{"formula": "Ba7Au2N2", "sg": "C2/m", "xc": "DFT-r2SCAN", "total magnetization [μB per formula unit]": 0.40}
{"formula": "GaSeBr", "sg": "#14", "xc": "rev-vdW-DF2", "total magnetization [μB per formula unit]": 0.00}
{"formula": "hulsite (Fe3O2(BO3))", "xc": "r2SCAN+U", "total magnetization [μB per formula unit]": 0.00}
{"formula": "TiOs3", "sg": "#166", "xc": "DFT-r2SCAN", "total magnetization [μB per formula unit]": 0.00}